DFT results

Within r2SCAN with HSE06 band edges, Li on Mg's site in MgTa2O6 (Pbcn) (remark: further charges may be stable) is found to have a no-phonon line energy for electron trapping by the defect in charge state 0 of 4.87 eV, a Franck–Condon shift for electron capture at charge 0 of 1.25 eV, a mean phonon energy Eph for capture of an electron by the 0 charge state of 70 meV, a Huang–Rhys factor (lower bound) for electron capture in the 0 charge state of 18.0, a classical CC-diagram barrier to nonradiative electron trapping by a defect of charge 0 of 2.62 eV and a luminescence band maximum for radiative capture of an electron by the defect with charge 0 of 3.62 eV.
Within r2SCAN with HSE06 band edges, a F-for-S substitution (F_S) in AGGS (AgGaGeS₄) (I-4) is found to have a no-phonon line energy for electron trapping by the defect in charge state 0 of 1.65 eV, a Franck–Condon shift for electron capture at charge 0 of 1.09 eV, a mean phonon energy Eph for capture of an electron by the 0 charge state of 29 meV and a classical CC-diagram barrier to nonradiative electron trapping by a defect of charge 0 of 0.07 eV.